DFT results

According to r²SCAN, monoclinic RbV3O8 in P21/m has a net magnetisation per formula unit of 0.00 μB.

According to PBE, NaVN2 in P41212 has a total magnetic moment of 0.00 μB/formula unit.

At the r²SCAN level, cubic Sr4Zn3Si20 in Pm-3n shows a net magnetisation per formula unit of 0.00 μB.

According to r²SCAN+rVV10, triclinic Pb2CrI6 in P-1 has a net moment of 0.00 μB/formula unit.

According to r²SCAN, C40 niobium disilicide has a total magnetic moment of 0.00 μB/formula unit.

At the PBEsol level, cubic Ta2ReOs in Fm-3m shows a total magnetic moment of 0.00 μB/formula unit.

According to r²SCAN-L, PrMnSi in P4/nmm (remark: 4f moments left out; other calculations of this phase find no net moment) has a net magnetisation per formula unit of 1.72 μB.

According to r²SCAN, orthorhombic ZnIrF7 in Imma has a total spin moment of 0.00 μB per formula unit.

At the PBE level, hexagonal Mn4AsP3 in P-6m2 (remark: other calculations of this phase find no net moment) shows a magnetic moment per formula unit of 8.60 μB.

At the r²SCAN50 level, rhombohedral CaMn3O6 in R3 (remark: other calculations of this phase find no net moment) shows a total spin moment per formula unit of 1.0 μB.

At the HSE06 level, tetragonal BaSrScNbO6 in I-4 shows a net magnetic moment of 0.00 μB/formula unit.

At the HSE12 level, Co3GeAl2 in P4/mmm (remark: another spin order may be lower) shows a magnetic moment of 2.50 μB/formula unit.

At the r²SCAN level, triclinic ErZrSbO5 in P-1 (remark: 4f moments left out) shows a total magnetic moment of 0.00 μB/formula unit.

According to r²SCAN+rVV10, triclinic Bi8Mo4O23(O2) in P1 has a magnetic moment per formula unit of 0.00 μB.

At the HSE06 level, orthorhombic MgZn3O4 in Pmc21 shows a net moment of 0.00 μB/formula unit.

At the PBE level, Cr2F5 in C2/c (remark: other calculations of this phase find no net moment) shows a total magnetic moment of 7.0 μB/formula unit.